LiO3 (space group Imm2) by DFT (r2SCAN) -> magnetic moment 0.00 μB per formula unit
AsCsO3 (space group Cmc21, no. 36) by DFT (r2SCAN) -> magnetic moment 0.00 μB per formula unit
Mg3Pd13Sb2 (space group P4/mmm, no. 123) by DFT (r2SCAN) -> magnetic moment 0.00 μB per formula unit
GeHPtY2 (space group Amm2, no. 38) by DFT (r2SCAN) -> magnetic moment 0.00 μB per formula unit
O6RuTi2 (space group P-31m, no. 162) by DFT (r2SCAN) -> magnetic moment 0.00 μB per formula unit
BePt (space group P63/mmc, no. 194) by DFT-PBE -> magnetic moment 0.00 μB per formula unit
Nb3S6Te2W (space group Imm2, no. 44) by rev-vdW-DF2 -> magnetic moment 0.00 μB per formula unit
MoSSe (space group Pm, no. 6) by DFT (r2SCAN) -> magnetic moment 0.00 μB per formula unit
Mg2HfSe4 (space group Fd-3m) by r2SCAN+rVV10 -> magnetic moment 0.00 μB per formula unit
I2Sr (space group Pnnm, no. 58) by r2SCAN+rVV10 -> magnetic moment 0.00 μB per formula unit
HfTi2N3 (space group Immm) by DFT-PBEsol -> magnetic moment 0.00 μB per formula unit
CuAlTeS (space group Pnma) by DFT-PBE -> magnetic moment 0.00 μB per formula unit
CsSbTe (space group P21/m, no. 11) by DFT-PBEsol -> magnetic moment 0.00 μB per formula unit
Ga2NiO4 (space group Imma, no. 74) by hybrid DFT (HSE06) -> magnetic moment 0.00 μB per formula unit
gamma-In2Se3 by hybrid DFT (HSE06) -> magnetic moment 0.00 μB per formula unit
CMgNi3 (space group Pm-3m, no. 221) by DFT-PBEsol -> magnetic moment 0.00 μB per formula unit